Computed values

We ran r2SCAN on HfNi2Si2 in I4/mmm and found that its V(300 K) is 13.49 Å^3/atom, its density at room temperature is 8.67 g/cm^3, its static-lattice bulk modulus is 189 GPa, its inverse compressibility at 0 K is 185 GPa, its inverse compressibility at room temperature is 182 GPa and its isobaric heat capacity at room temperature is 112.0 J/(mol K).
We ran r2SCAN on RhPdAgSn in F-43m and found that its E above hull is 45 meV atom⁻¹, its atomisation energy per atom is 4.22 eV atom⁻¹, its density of states at the Fermi level is 0.57 per eV per atom, its bare Sommerfeld coefficient is 5.36 mJ/(mol K²), its D_calc is 11.12 g/cm^3 and its spin-orbit-corrected formation energy per atom is -0.299 eV atom⁻¹.
We ran r2SCAN on copper aluminate (CuAl2O4) in I41/amd and found that its heat capacity at constant volume (50 K) is 10.5 J/(mol K), its heat capacity at constant volume (100 K) is 32.9 J/(mol K), its heat capacity at constant volume (200 K) is 86.1 J/(mol K), its heat capacity at constant volume (298 K) is 120.4 J/(mol K), its heat capacity at constant volume (600 K) is 157.5 J/(mol K) and its heat capacity at constant volume (1000 K) is 168.0 J/(mol K). In the lab, CuAl2O4 (Fd-3m) shows a heat capacity of 127.09 J/(mol K) (298 K).
When SrNiPdGa5 in Imm2 is calculated with r2SCAN, the E above hull is 49 meV atom⁻¹, the atomisation energy per atom is 3.60 eV atom⁻¹, the density of states at the Fermi level is 0.25 per eV per atom, the bare Sommerfeld coefficient is 4.72 mJ/(mol K²) and the D_calc is 6.93 g/cm^3.
When Ni2ZrSnO6 in R3 is calculated with r2SCAN+U, the heat capacity at constant volume (50 K) is 20 J/(mol K), the heat capacity at constant volume (100 K) is 71 J/(mol K), the heat capacity at constant volume (200 K) is 152 J/(mol K), the heat capacity at constant volume (298 K) is 193 J/(mol K), the heat capacity at constant volume (600 K) is 232 J/(mol K) and the heat capacity at constant volume (1000 K) is 243 J/(mol K).
When NiSnTe4 in P2/m is calculated with r2SCAN+rVV10, the E above hull is 65 meV atom⁻¹, the atomisation energy per atom is 3.22 eV atom⁻¹, the density of states at the Fermi level is 0.37 per eV per atom, the bare Sommerfeld coefficient is 5.28 mJ/(mol K²), the D_calc is 7.07 g/cm^3 and the spin-orbit-corrected formation energy per atom is -0.153 eV atom⁻¹.
We ran PBEsol+DMFT on ZrNb in Pm-3m and found that its Sommerfeld coefficient is 11.930 mJ/(mol K²). Experimentally, Nb0.5Zr0.5 (alloy, Im-3m) has a Sommerfeld coefficient of 8.5 mJ/(mol K²) (polycrystal, arc-melted, annealed at 1000 C).
We ran r2SCAN+rVV10 on ordered SiTe0.5Se1.5 in Cm and found that its phonon entropy at 50 K is 21.6 J/(mol K), its phonon entropy at 100 K is 46.5 J/(mol K), its phonon entropy at 200 K is 82.2 J/(mol K), its phonon entropy at 298 K is 107.7 J/(mol K), its phonon entropy at 600 K is 156.9 J/(mol K) and its phonon entropy at 1000 K is 194.4 J/(mol K).
We ran r2SCAN on VCo4Ga3 in I4/mmm and found that its E above hull is 5 meV atom⁻¹, its atomisation energy per atom is 4.26 eV atom⁻¹, its density of states at the Fermi level is 0.48 per eV per atom, its bare Sommerfeld coefficient is 9.04 mJ/(mol K²) and its D_calc is 8.77 g/cm^3.
We ran PBEsol+DMFT on L12 NiPt3 in Pm-3m and found that its Sommerfeld coefficient is 27.584 mJ/(mol K²).
When In3PS3 in Pmn21 is calculated with r2SCAN+rVV10, the phonon entropy at 50 K is 39.9 J/(mol K), the phonon entropy at 100 K is 92.4 J/(mol K), the phonon entropy at 200 K is 176.4 J/(mol K), the phonon entropy at 298 K is 237.3 J/(mol K), the phonon entropy at 600 K is 352.8 J/(mol K) and the phonon entropy at 1000 K is 440.3 J/(mol K).
We ran r2SCAN+rVV10 on Ca3La5Te8 in R-3m and found that its E above hull is 35 meV atom⁻¹, its atomisation energy per atom is 4.83 eV atom⁻¹, its density of states at the Fermi level is 0.47 per eV per atom, its bare Sommerfeld coefficient is 17.6 mJ/(mol K²), its D_calc is 5.78 g/cm^3 and its spin-orbit-corrected formation energy per atom is -1.832 eV atom⁻¹.
When CaCuIn2 in Cmcm is calculated with r2SCAN, the E above hull is 39 meV atom⁻¹, the atomisation energy per atom is 3.10 eV atom⁻¹, the density of states at the Fermi level is 0.28 per eV per atom, the bare Sommerfeld coefficient is 2.64 mJ/(mol K²) and the D_calc is 6.26 g/cm^3.
We ran PBEsol+DMFT on Co2PtNi in P4/mmm ((001) biaxial strain, ε = -1.6%) and found that its Sommerfeld coefficient is 96.04 mJ/(mol K²).
When Sr2RuH6 in Fm-3m is calculated with r2SCAN, the phonon entropy at 50 K is 12.6 J/(mol K), the phonon entropy at 100 K is 42.3 J/(mol K), the phonon entropy at 200 K is 90.9 J/(mol K), the phonon entropy at 298 K is 129.6 J/(mol K), the phonon entropy at 600 K is 225.9 J/(mol K) and the phonon entropy at 1000 K is 319.5 J/(mol K).
When Cs4NaAu3 in Pmm2 is calculated with r2SCAN, the E above hull is 43 meV atom⁻¹, the atomisation energy per atom is 2.01 eV atom⁻¹, the density of states at the Fermi level is 0.26 per eV per atom, the bare Sommerfeld coefficient is 4.88 mJ/(mol K²), the D_calc is 5.27 g/cm^3 and the spin-orbit-corrected formation energy per atom is -0.216 eV atom⁻¹.
We ran r2SCAN on Fe7Al2 in P-3m1 and found that its E above hull is 9 meV atom⁻¹, its atomisation energy per atom is 4.59 eV atom⁻¹, its density of states at the Fermi level is 0.54 per eV per atom, its bare Sommerfeld coefficient is 11.43 mJ/(mol K²) and its D_calc is 6.81 g/cm^3.
We ran r2SCAN on Zr3NiIrAuZn3 in P-6 and found that its E above hull is 3 meV atom⁻¹, its atomisation energy per atom is 4.67 eV atom⁻¹, its density of states at the Fermi level is 0.53 per eV per atom, its bare Sommerfeld coefficient is 11.16 mJ/(mol K²), its D_calc is 10.03 g/cm^3 and its spin-orbit-corrected formation energy per atom is -0.604 eV atom⁻¹.
When Ca2YMg2 in Cmmm is calculated with r2SCAN, the E above hull is 66 meV atom⁻¹, the atomisation energy per atom is 2.36 eV atom⁻¹, the density of states at the Fermi level is 0.83 per eV per atom, the bare Sommerfeld coefficient is 9.75 mJ/(mol K²) and the D_calc is 2.20 g/cm^3.
When Sc3RhGa5 in P-62m is calculated with r2SCAN, the E above hull is 0.0 meV atom⁻¹, the atomisation energy per atom is 4.34 eV atom⁻¹, the density of states at the Fermi level is 0.28 per eV per atom, the bare Sommerfeld coefficient is 6.03 mJ/(mol K²) and the D_calc is 6.27 g/cm^3.
We ran r2SCAN on MgPdCuSn in F-43m and found that its E above hull is 66 meV atom⁻¹, its atomisation energy per atom is 3.60 eV atom⁻¹, its density of states at the Fermi level is 0.23 per eV per atom, its bare Sommerfeld coefficient is 2.20 mJ/(mol K²), its D_calc is 7.96 g/cm^3 and its spin-orbit-corrected formation energy per atom is -0.359 eV atom⁻¹.
When La5InGa2 in I4/mcm is calculated with r2SCAN, the E above hull is 7 meV atom⁻¹, the atomisation energy per atom is 4.01 eV atom⁻¹, the density of states at the Fermi level is 0.96 per eV per atom, the bare Sommerfeld coefficient is 18.08 mJ/(mol K²) and the D_calc is 6.25 g/cm^3.
We ran PBEsol+DMFT on NbMoC2 in P63/mmc and found that its Sommerfeld coefficient is 11.296 mJ/(mol K²).
When SiAlBOxNy glass (Si:Al:B = 68:26:6, O:N = 55:45) is calculated with r2SCAN+rVV10 (remark: a learned potential made the glass), the vibrational entropy at room temperature is 1.42 k_B per atom and the phonon zero-point energy is 106 meV atom⁻¹.
When V4AuSnC2 in P-6m2 is calculated with PBEsol+DMFT, the Sommerfeld coefficient is 16.008 mJ/(mol K²).
When YbOs2Al10 in Cmcm is calculated with r2SCAN, the E above hull is 0.0 meV atom⁻¹, the atomisation energy per atom is 4.65 eV atom⁻¹, the density of states at the Fermi level is 0.44 per eV per atom, the bare Sommerfeld coefficient is 13.4 mJ/(mol K²), the D_calc is 6.52 g/cm^3 and the spin-orbit-corrected formation energy per atom is -0.475 eV atom⁻¹.
We ran r2SCAN on Er2RhSi3 in P63/mmc and found that its E above hull is 0.0 meV atom⁻¹, its density of states at the Fermi level is 0.25 per eV per atom, its bare Sommerfeld coefficient is 3.54 mJ/(mol K²) and its D_calc is 7.82 g/cm^3.
When Fe3Co2Rh2 in R-3m is calculated with r2SCAN, the E above hull is 39 meV atom⁻¹, the atomisation energy per atom is 5.06 eV atom⁻¹, the density of states at the Fermi level is 0.56 per eV per atom, the bare Sommerfeld coefficient is 9.24 mJ/(mol K²) and the D_calc is 9.30 g/cm^3.
When Ba5RhAu2 in C2/c is calculated with r2SCAN, the E above hull is 28 meV atom⁻¹, the atomisation energy per atom is 3.29 eV atom⁻¹, the density of states at the Fermi level is 0.70 per eV per atom, the bare Sommerfeld coefficient is 13.28 mJ/(mol K²), the D_calc is 6.24 g/cm^3 and the spin-orbit-corrected formation energy per atom is -0.479 eV atom⁻¹.
We ran r2SCAN+rVV10 on Nb0.92La0.08O2.42 glass (remark: a learned potential made the glass) and found that its vibrational entropy at room temperature is 2.41 k_B per atom and its phonon zero-point energy is 70.6 meV atom⁻¹.
We ran r2SCAN on CaAu4In in Cmcm and found that its E above hull is 44 meV atom⁻¹, its atomisation energy per atom is 3.51 eV atom⁻¹, its density of states at the Fermi level is 0.31 per eV per atom, its bare Sommerfeld coefficient is 4.32 mJ/(mol K²), its D_calc is 12.48 g/cm^3 and its spin-orbit-corrected formation energy per atom is -0.478 eV atom⁻¹.
When Zn2InPN4 in Pmn21 is calculated with r2SCAN, the heat capacity at constant volume (50 K) is 20.8 J/(mol K), the heat capacity at constant volume (100 K) is 56.0 J/(mol K), the heat capacity at constant volume (200 K) is 104.8 J/(mol K), the heat capacity at constant volume (298 K) is 137.6 J/(mol K), the heat capacity at constant volume (600 K) is 177.6 J/(mol K) and the heat capacity at constant volume (1000 K) is 191.2 J/(mol K).